Computed values

* Mg2AsH [R-3m]: hybrid DFT (HSE06) unit-cell volume (hexagonal axes) 186.7 Å³, number of atoms in the cell 12, volume per atom 15.56 Å³